Simulation summary

[PW91] Ag₃Sn [Fm3̄m]: unit cell volume = 313.3 Å³, number of formula units Z = 4
[r2SCAN meta-GGA] BaPrFe₂O₆ [I4/mmm]: unit cell volume = 478.4 Å³, number of formula units Z = 4